Computed values

hybrid DFT (HSE06) predicts that holes in HoAgTe2 (P-421m) has a highest power factor normalised by the relaxation time at 300 K with a Seebeck coefficient of magnitude no less than 100 microvolts per K of 2.6 ×10¹⁰ W/(m K² s) and a highest power factor normalised by the relaxation time at 600 K with a Seebeck coefficient of magnitude no less than 100 microvolts per K of 23 ×10¹⁰ W/(m K² s).

DFT (r2SCAN) predicts that La5Te3 (Pnma, orthorhombic) has an average volume per atom of 32 Å³ per atom.

r2SCAN+rVV10 gives Ba2SiSe4 (P2_1/m, monoclinic) (at 300 K) a 50% quantile of the κL-weighted phonon frequency distribution of 29 cm^-1 and a 90% quantile of the κL-weighted phonon frequency distribution of 106 cm^-1.

hybrid DFT (HSE06) gives Ag2In2SeS3 (C2) a theoretical lowest direct bandgap of 1.35 eV and a theoretical E_gap with SO coupling of 1.34 eV.

DFT (r2SCAN) predicts that Ba2C (P4/mmm, tetragonal) has a net magnetic moment μ of 0.2 μB/atom.

r2SCAN+U gives Tl2NpI4Br2 (C2/m, monoclinic) a formation energy from the elements of -1.1 eV/atom.

r2SCAN+rVV10 gives BiInS3(101) surface (P2_1/m, monoclinic) (S-terminated, with S and In beneath) an energy of occupied surface states above the valence band maximum of 0.17 eV and an isotropic surface stress f (tensile positive) of -0.4 N/m.

DFT (r2SCAN) gives V6CrAl (Pm-3) (remark: metallic, and in good metals electrons carry most of the heat) a Pugh's ductility index (B/G) of 2.11, a longitudinal elastic wave velocity (vl) of 6.74 km s⁻¹, a transverse sound velocity of 3.63 km s⁻¹, a Debye-averaged speed of sound of 4.05 km s⁻¹, a Debye temp. of 509 K and a minimum lattice thermal conductivity κ_min of 1.4 W m⁻¹ K⁻¹.

DFT (r2SCAN) gives CaInAl (Pnma) a 5s orbital population per In atom (occupied states) of 1.2, a mean energy of the filled indium 5s states measured from the Fermi level of -6.29 eV, a 5p orbital population per In atom (occupied states) of 2.7, a mean energy of the filled indium 5p states measured from the Fermi level of -2.73 eV, a 3p orbital population per Al atom (occupied states) of 2.5 and a mean energy of the filled aluminum 3p states measured from the Fermi level of -2.90 eV.

r2SCAN+rVV10 gives C14H24Br3CoN4 (P-1, triclinic) an energy above hull (E_hull) of 146 meV per atom, an E_coh per atom of 4.37 eV/atom and a mass per unit volume of 2.11 g/cm^3.

r2SCAN+D3(BJ) predicts that CdHg5O6 (P-1, triclinic) has an average distance d_avg from Cd to the 2 nearest atoms of 2.216 angstrom.

DFT (r2SCAN) gives Co2Rh2Pt (C2/m, monoclinic) a Co 3d projected DOS at the Fermi level (states/eV per Co atom) of 0.99, a Rh 4d projected DOS at the Fermi level (states/eV per Rh atom) of 0.89 and a Pt 5d projected DOS at the Fermi level (states/eV per Pt atom) of 0.57.

DFT (r2SCAN) gives K4NaNp3O12 (Im-3m) an elastic constant C11 of 171 GPa, an elastic constant C12 of 37.3 GPa and an elastic constant C44 of 31.2 GPa.

r2SCAN+rVV10 with HSE06 band edges predicts that Ga on Cu's site in CuGaTeSe (Cc) (in the growth that favours it most) (remark: further charges may be stable) has a formation energy with the Fermi level at midgap of 1.38 eV.

hybrid DFT (HSE06) predicts that AuAg6Zn2(001) surface (C2/m, monoclinic) (9.5 Å film) has a work function Φ of 4.2 eV.

hybrid DFT (HSE06) gives LiCd2GaTe4 (I-42m, tetragonal) an average volume per atom of 33 Å³ per atom.

r2SCAN + spin-orbit coupling gives Cs2PbCd2Se4 (C2/m) a spin splitting of the valence band of 0.00 meV, a spin-splitting coefficient αVB of 0.00 eV Å, a conduction-band spin splitting Δc of 0.00 meV and a conduction-band spin-splitting constant α of 0.00 eV Å.

r2SCAN+rVV10 predicts that BaAgBi2 (P4/nmm) has a Ba 5d projected DOS at the Fermi level (states/eV per Ba atom) of 0.49, an Ag 4d projected DOS at the Fermi level (states/eV per Ag atom) of 0.13, a Bi 6s projected DOS at the Fermi level (states/eV per Bi atom) of 0.017 and a Bi 6p projected DOS at the Fermi level (states/eV per Bi atom) of 0.82.

DFT (r2SCAN) predicts that BaCuAsS3 (Pbam, orthorhombic) has a mean Ba Bader volume of 26.2 Å^3, a mean Cu Bader volume of 14.3 Å^3, a mean As Bader volume of 24.1 Å^3 and a mean S Bader volume of 27.8 Å^3.

DFT (r2SCAN) predicts that La2AgSi (P2_1/m, monoclinic) has an elastic constant C44 of 37.2 GPa, an elastic constant C55 of 14.4 GPa, an elastic constant C66 of 29.3 GPa, an elastic constant C15 of -1.9 GPa, an elastic constant C25 of 2.2 GPa and an elastic constant C35 of 3.3 GPa.

r2SCAN with HSE06 band edges gives S replacing P (SP) in Mg3Si6P8 (P4_332, cubic) (site 24e at 0.11 0.14 0.38, in the growth that favours it most) a formation energy in the +1 charge state with the Fermi level at the valence band maximum of -0.31 eV, a formation energy in the 0 charge state with the Fermi level at the valence band maximum of 1.97 eV and a formation energy in the -1 charge state with the Fermi level at the valence band maximum of 3.76 eV.

DFT-PBEsol predicts that HfSn2GeO8 (Cmm2, orthorhombic) has a lowest optical-branch frequency at the BZ center (negative for an imaginary mode) of 91.01 cm^-1, a direction-averaged optical dielectric constant of 4.673 and an isotropically averaged refractive index n(λ → ∞) of 2.162.

hybrid DFT (HSE06) gives Tl2NiCl2F2 (C2/m, monoclinic) a theoretical band gap Eg of 4.0 eV.

DFT (r2SCAN) gives Dy3Os (Pnma, orthorhombic) a Dy 5d projected DOS at the Fermi level (states/eV per Dy atom) of 0.61 and an Os 5d projected DOS at the Fermi level (states/eV per Os atom) of 0.26.

r2SCAN with HSE06 band edges gives C replacing O (CO) in lithium orthoniobate (Li3NbO4) (P2/c, monoclinic) (site 4g at 0.27 0.39 0.5, in the growth that favours it most) (remark: further charges may be stable) a formation energy in the 0 charge state with the Fermi level at the valence band maximum of 4.91 eV and a formation energy in the -1 charge state with the Fermi level at the valence band maximum of 7.74 eV.

r2SCAN+rVV10 gives Tl(0001)/Co-ended CoSi(111) (FeSi type) an interfacial cleavage energy of 1.48 J/m2, an effective work of adhesion min(W_sep, 2γ_metal) of 0.94 J/m2, an equilibrium wetting angle θeq of 0 ° and a vertical distance across the interface of 1.89 angstrom.

r2SCAN with HSE06 band edges predicts that antisite Se on the Te sublattice (SeTe) in ordered CuAlTe0.5Se1.5 (C2, monoclinic) (in the growth that favours it most) has a formation energy in the 0 charge state with the Fermi level at the valence band maximum of -0.05 eV, a formation energy in the -1 charge state with the Fermi level at the valence band maximum of 2.66 eV and a formation energy in the -2 charge state with the Fermi level at the valence band maximum of 4.56 eV.

rVV10 predicts that a neutral missing W atom (Va(W)) (4-fold site) in ordered WVS2.5Te1.5 (Pm, monoclinic) (24-atom cell, from the pure elements) has a formation energy E_f of 2.8 eV.

r2SCAN+rVV10 gives C6H6CuN2O4 (C2/c, monoclinic) an energy above hull (E_hull) of 255 meV per atom, an E_coh per atom of 4.90 eV/atom and a mass per unit volume of 2.15 g/cm^3.

hybrid DFT (HSE06) predicts that half-Heusler MnCoTe (+1.5% uniaxial strain along [111]) has an electronic DOS in a window of about ±0.2 eV centered on the Fermi energy of 0.332 states/eV per atom, a spin polarization near the Fermi level of 94.83 % and a largest local spin magnetic moment μ_spin of 4.200 μ_B.

r2SCAN+rVV10 with HSE06 band edges predicts that antisite La on the Sr sublattice (LaSr) in SrLaAsSe (R3m, rhombohedral) (in the growth that favours it most) has a formation energy in the +1 charge state with the Fermi level at the valence band maximum of -1.27 eV and a formation energy in the 0 charge state with the Fermi level at the valence band maximum of 0.08 eV.

DFT (r2SCAN) gives CaCTeO5 (Pbca, orthorhombic) (at 300 K) a 100 × F_cubic/F_harmonic at classical thermal displacements of 13, a Γ_4ph as a percentage of Γ_total for heat-carrying phonons of 11 and a Wigner coherence term as a percentage of total κL of 25.